DFT results

Crystal & Space group & Method & Result \\
\hline
TaFe2B & Cmcm & DFT (r2SCAN) & density of states at the Fermi energy including spin-orbit interaction 0.55 per eV per atom; E$_{coh}$ (SOC) 6.09 eV atom⁻¹ \\
PdPt$_3$Ga$_4$ & R3 & DFT (r2SCAN) & density of states at the Fermi energy including spin-orbit interaction 0.21 per eV per atom \\
Mg$_2$VPt$_9$ & P4/mmm & DFT (r2SCAN) & density of states at the Fermi energy including spin-orbit interaction 0.87 per eV per atom; E$_{coh}$ (SOC) 5.12 eV atom⁻¹ \\
BaMnSb$_2$ & I4/mmm & r2SCAN+rVV10 & density of states at the Fermi energy including spin-orbit interaction 0.11 per eV per atom \\
CoRhIr$_6$ & P4/mmm & DFT (r2SCAN) & density of states at the Fermi energy including spin-orbit interaction 0.83 per eV per atom; E$_{coh}$ (SOC) 6.03 eV atom⁻¹ \\
Pt$_2$B & P6$_3$/mmc & DFT (r2SCAN) & density of states at the Fermi energy including spin-orbit interaction 0.61 per eV per atom; E$_{coh}$ (SOC) 5.66 eV atom⁻¹ \\
CaY2Au3In3 & Amm2 & DFT (r2SCAN) & density of states at the Fermi energy including spin-orbit interaction 0.45 per eV per atom \\
Y$_8$IrCu$_2$ & C2/m & DFT (r2SCAN) & density of states at the Fermi energy including spin-orbit interaction 0.65 per eV per atom; E$_{coh}$ (SOC) 4.53 eV atom⁻¹ \\
PdAu$_6$Al$_2$ & C2/m & DFT (r2SCAN) & density of states at the Fermi energy including spin-orbit interaction 0.26 per eV per atom \\
C18H8N4Se2Te2 & P-1 & r2SCAN+rVV10 & density of states at the Fermi energy including spin-orbit interaction 0.05 per eV per atom \\
NiSnBi & R$\bar{3}$m & r2SCAN+rVV10 & density of states at the Fermi energy including spin-orbit interaction 0.34 per eV per atom \\
Sc$_5$Bi$_4$Te & I4/m & r2SCAN+rVV10 & density of states at the Fermi energy including spin-orbit interaction 0.31 per eV per atom \\
ordered Hf$_{0.5}$Ti$_{1.5}$Mn & P4/mmm & DFT (r2SCAN) & density of states at the Fermi energy including spin-orbit interaction 1.25 per eV per atom; E$_{coh}$ (SOC) 4.43 eV atom⁻¹ \\
K$_2$PdPo$_2$ & Immm & r2SCAN+rVV10 & density of states at the Fermi energy including spin-orbit interaction 0.21 per eV per atom \\
UAuGa & P63/mmc & DFT (r2SCAN) & density of states at the Fermi energy including spin-orbit interaction 0.46 per eV per atom \\
Sr$_2$Au$_6$Si$_3$ & P$\bar{6}$2m & DFT (r2SCAN) & density of states at the Fermi energy including spin-orbit interaction 0.44 per eV per atom \\
Y$_2$Au$_3$Si$_2$ & C2/m & DFT (r2SCAN) & density of states at the Fermi energy including spin-orbit interaction 0.29 per eV per atom \\
Hf3FeGe3 & C2/m & DFT (r2SCAN) & density of states at the Fermi energy including spin-orbit interaction 0.39 per eV per atom \\
La$_4$PtAg$_3$ & P4/mmm & DFT (r2SCAN) & density of states at the Fermi energy including spin-orbit interaction 0.84 per eV per atom \\
Ta$_3$C & Pmmn & DFT (r2SCAN) & density of states at the Fermi energy including spin-orbit interaction 0.36 per eV per atom; E$_{coh}$ (SOC) 7.97 eV atom⁻¹ \\
HfNbNiSi$_2$ & C2/m & DFT (r2SCAN) & density of states at the Fermi energy including spin-orbit interaction 0.46 per eV per atom; E$_{coh}$ (SOC) 6.07 eV atom⁻¹ \\
ScCuSn & P$\bar{6}$2m & DFT (r2SCAN) & density of states at the Fermi energy including spin-orbit interaction 0.18 per eV per atom \\
TaMoTe$_4$ & Pmn2$_1$ & r2SCAN+rVV10 & density of states at the Fermi energy including spin-orbit interaction 0.38 per eV per atom \\
Sc2HfFe & Cmcm & DFT (r2SCAN) & density of states at the Fermi energy including spin-orbit interaction 0.87 per eV per atom; E$_{coh}$ (SOC) 4.63 eV atom⁻¹ \\